Task: estimate the r2SCAN+U result for Li2Fe(PO4)2 [P-1].
Answer: field gradient Vzz (P) 0.86 ×10²¹ V/m² and field gradient's asymmetry (P) 0.26

Q: What does r²SCAN give for LiCmSe2 [I4_1/amd, No. 141]?
A: The largest spin moment within a sphere is 6.73 μB.

Task: estimate the r²SCAN result for La2Pd6Sb [C2/m].
Answer: mean interband ε2 from 800 to 2500 nm 31

Q: What does r²SCAN give for a (001)-oriented Ge4 Ni3 surface [C2/m, No. 12] (terminated by NiGe over Ge)?
A: The surface energy is 1.3 J/m².

Q: What does r2SCAN+U give for O32 V25 [P1, No. 1]?
A: The electron density of states mass is 9.5 m_e, the effective density of conduction states at 300 K is 7.3e+20 per cm³, the distance to the next conduction band of its spin is 0.07 eV, the hole mass is 50 m_e, the hole density of states mass is 13 m_e and the effective density of valence states at 300 K is 1.2e+21 per cm³.

Q: What does r²SCAN give for Au2 In2 Y3 [Cmmm, No. 65]?
A: The electrons per atom (filled shells, Y 4d) is 2.1, the band centre from the Fermi level (filled shells, Y 4d) is -2.21 eV, the electrons per atom (filled shells, Au 5d) is 9.6, the band centre from the Fermi level (filled shells, Au 5d) is -5.15 eV, the electrons per atom (filled shells, In 5s) is 1.2 and the band centre from the Fermi level (filled shells, In 5s) is -5.65 eV.

Task: estimate the r2SCAN+rVV10 result for As2 O4 Sr1 [C2/m, No. 12].
Answer: formation energy -1.9 eV per atom

Q: What does r²SCAN give for Co1 Ni2 Ta1 [P4/mmm, No. 123]?
A: The volume is 12 Å³ per atom.

Q: What does r²SCAN give for Pd2 Ru1 Sc4 Sn1 [R-3m, No. 166]?
A: The plasma frequency is 2.87 eV, the rms Fermi velocity is 4.42 ×10⁵ m/s, the resistivity times mean free path is 28.7 ×10⁻¹⁶ Ω m², the lowest plasma frequency is 2.77 eV, the highest plasma frequency is 2.91 eV and the resistivity times mean free path along best axis is 27.5 ×10⁻¹⁶ Ω m².

Q: What does DFT-LDA give for RuAgZn2 [P4/mmm]?
A: The density of states within about 0.2 eV of the Fermi level is 0.400 states/eV per atom and the mean Fermi velocity is 4.591 10⁵ m/s.

Q: What does r²SCAN give for Co6 La12 Sn1 [Im-3, No. 204]?
A: The magnetisation is 0.012 T and the spin polarisation at Fermi level is -1 %.

Task: estimate the r²SCAN result for ordered Mg0.25Cd0.75O [P-43m, No. 215] (remark: signs depend on the cell's orientation).
Answer: piezoelectric stress coefficient (e14) 0.86 C/m²

Q: What does r²SCAN give for Cu1 La1 Zn11 [C2/m, No. 12]?
A: The permittivity at 633 nm (ε1) is -11 and the permittivity at 633 nm (ε2) is 35.

Q: What does r²SCAN give for Cd3 Cs2 S8 Zr2 [P-1, No. 2]?
A: The hole mass (harmonic mean over directions) is 1.770 m_e.

Q: What does r2SCAN+U give for Ba3 Cu4 O20 Sr1 Y8 [Pm, No. 6]?
A: The density is 6.06 g/cm³ and the energy above competing phases is 9 meV/atom.

Task: estimate the r2SCAN with HSE06 band edges result for the point defect Hf_La in La2 O7 Zr2 [C2/m, No. 12].
Answer: transition level above valence band (+1/0) 5.09 eV and transition level below conduction band (+1/0) 0.55 eV

Task: estimate the r²SCAN result for As2 Ca1 Cu2 Sr1 [P-3m1, No. 164] (uniaxially strained by +1.5% along [0001]).
Answer: lattice constant a 4.197 Å, lattice constant c 8.379 Å, density 5.256 g/cm³, mean distance to the nearest neighbour 2.680 Å, shortest distance from Ca to its first shell of neighbours 3.122 Å and longest distance from Ca to its first shell of neighbours 3.144 Å

Task: estimate the r2SCAN+U+rVV10 result for Fe2Cl13 [P-1].
Answer: formation energy -0.5 eV per atom

Task: estimate the HISS+SOC result for a (001)-oriented Mo1 Nb1 W1 surface [C2/m, No. 12] (9.0 Å thick layer).
Answer: calculated band gap 0.0 eV

Q: What does r2SCAN+rVV10 give for C11H16Cl2CuN4 [P-1, No. 2]?
A: The nearest neighbours (Cu–Cl) is 2.29 Å.

Q: What does r2SCAN with HSE06 band edges give for Ga vacancy in wurtzite GaAs [P63mc] (in the growth that favours it most) (remark: further charges may be stable)?
A: The formation energy with Fermi level at valence band top (charge +1) is 2.65 eV, the formation energy with Fermi level at valence band top (charge 0) is 3.27 eV, the formation energy with Fermi level at valence band top (charge -1) is 3.28 eV, the formation energy with Fermi level at valence band top (charge -2) is 3.54 eV and the formation energy with Fermi level at valence band top (charge -3) is 4.17 eV.

Q: What does r2SCAN+rVV10 give for Cr1 Se2 Sn1 [P2_1/m, No. 11]?
A: The field gradient Vzz (Cr) is 0.57 ×10²¹ V/m², the field gradient's asymmetry (Cr) is 0.58, the quadrupole coupling size (Cr) is 2.08 MHz, the highest NQR line (Cr) is 1.09 MHz, the field gradient Vzz (Sn) is 7.96 ×10²¹ V/m² and the field gradient's asymmetry (Sn) is 0.17.

Task: estimate the r2SCAN+rVV10 result for P63mc GaN(11-20) on P4/nmm SnO(001).
Answer: work of separation 0.797 J/m², shortest distance across 2.78 Å and interface dipole 1.19 eV

Task: estimate the HSE result for Br1 F1 Ge1 [C2/m, No. 12].
Answer: calculated smallest direct gap 3.729 eV